Computed values

We ran r2SCAN+rVV10 on monoclinic USb2O6 (C2/m) (300 K) and found that its median v_g (heat carriers, highest-κ direction) is 2.1 km/s and its median τ_ph (heat carriers, highest-κ direction) is 6.8 ps. When Sn3Zn3SeTe5 (P2/m) is calculated with DFT (r2SCAN), the average distance from the Sn site to its 6 nearest neighbors is 3.080 Å. When Pd4Ag4Au (I4/mmm) is calculated with DFT (r2SCAN), the bulk elastic modulus is 142 GPa. We ran DFT (r2SCAN) on Mg2GeSiN4 (I-4) and found that its average electron effective mass is 0.40 m_e. When H at an interstitial site (H_i) in orthorhombic MgCd2S3 (Imm2) (under the most favorable growth conditions for the defect) is calculated with r2SCAN with HSE06 band edges, the formation energy at the VBM for charge state +1 is 0.00 eV and the formation energy at the VBM for charge state -1 is 4.38 eV. When monoclinic Y3Cu3Ga (C2/m) is calculated with DFT (r2SCAN), the unscreened intraband plasma energy is 2.87 eV, the minimum principal-axis bare plasma energy ħω_p,min is 2.15 eV, the energy of the lowest plasmon mode is 13.11 eV, the quasi-static Q_LSPR (−ε_1/ε_2) at 633 nm is 0.66, the fraction of incident sunlight absorbed by an opaque specimen is 38 % and the T_lum (film thickness 10 nm) is 40 %. When tetragonal Er2Pd2In (P4/mbm) is calculated with DFT (r2SCAN), the C11 is 143 GPa, the C12 is 77.5 GPa, the C13 is 76.8 GPa, the C33 is 131 GPa, the C44 is 46.5 GPa and the C66 is 42.2 GPa. When tetragonal Pt2SeS (P-4m2) is calculated with r2SCAN with spin–orbit coupling (remark: The undoped crystal's own electrons and holes change the coefficient by 10 μV/K or more up to 10¹⁹ per cm³ at 600 K and up to 10²⁰ at 900 K, and the second set's often at heavier doping and lower temperature too. Those values hang on the gap, and on giving electrons and holes the same relaxation time. r2SCAN usually makes a gap too narrow. HSE06 gives these bands a gap of 1.38 eV), the undoped Seebeck coefficient α at 300 K (scattering rate ∝ DOS) is -41 uV/K, the undoped Seebeck coefficient α at 600 K (scattering rate ∝ DOS) is -252 uV/K and the undoped Seebeck coefficient α at 900 K (scattering rate ∝ DOS) is -244 uV/K. When F-site Cl (Cl_F) in cubic calcium fluoride (Fm-3m) is calculated with r2SCAN with HSE06 band edges, the zero-phonon energy for electron capture at a centre of charge +1 is 7.79 eV, the reorganisation energy λ for electron capture by a centre of charge +1 is 2.10 eV, the average phonon energy ⟨ħω⟩ for electron trapping at a defect of charge +1 is 44 meV, the lower bound on the HR factor for electron capture at charge +1 is 48.0, the classical barrier for nonradiative electron capture in the +1 charge state is 3.87 eV and the E_em (radiative e⁻ capture, initial charge +1) is 5.70 eV. We ran GW (G₀W₀@r2SCAN) on AgTeO2(NO3) (Pbcn) and found that its QP weight at the VBM is 0.75. When tetragonal Ag5Li3 (P4/mmm) is calculated with DFT (r2SCAN), the E_form is 0.0 eV atom⁻¹. We ran DFT (r2SCAN) on orthorhombic Y3MgIr2PtZn2 (Amm2) and found that its 4d orbital population per Y atom (occupied states) is 2.2, its occupied Y 4d band centre relative to E_F is -2.70 eV, its 5d orbital population per Ir atom (occupied states) is 8.3, its occupied Ir 5d band centre relative to E_F is -2.45 eV, its 5d orbital population per Pt atom (occupied states) is 9.3 and its occupied Pt 5d band centre relative to E_F is -3.53 eV. When hexagonal Ta3GaC2(10-10) (P63/mmc) is calculated with DFT (r2SCAN) (remark: on (10−10), O next to Ta, H to Ga and Ta), the DFT-r2SCAN reaction barrier for H2O dissociation from the adsorbed molecular precursor is 0.53 eV, the E_TS(H2O dissociation, r²SCAN) is -0.28 eV and the r2SCAN dissociative adsorption energy of H2O (adjacent fragments) is -1.62 eV. When monoclinic Ra2Cu(PO4)2 (C2/m) is calculated with r2SCAN+U, the largest sphere-integrated spin magnetic moment is 0.72 μ_B. When monoclinic Au2AgZn (C2/m) is calculated with SevenNet-0 (machine-learned potential) (remark: doubtful: it relaxed to a cell whose proportions differ from the given one's by over 8%), the volume per atom is 17 Å3/atom. We ran DFT (r2SCAN) on tetragonal CrMnFe2N (P4/mmm) and found that its EFG tensor eigenvalue V_zz for Cr is -6.95 ×10²¹ V/m², its quadrupole asymmetry parameter for chromium is 0.00, its unsigned quadrupole coupling constant (QCC) of Cr is 25.2 MHz, its position of the highest-frequency peak in the chromium NQR spectrum is 12.6 MHz, its EFG tensor eigenvalue V_zz for Mn is -2.57 ×10²¹ V/m² and its quadrupole asymmetry parameter for manganese is 0.00.